Calculated properties

Within MACE-MPA-0 (machine-learned potential), AlBiO₃ (C2/m) is found to have a volume of the conventional unit cell (Z = 4) of 253.5 Å³.
Within GGA-PBE, MnAu2Zn (Fm-3m) is found to have a volume of the conventional unit cell (16 atoms) of 260.6 Å³.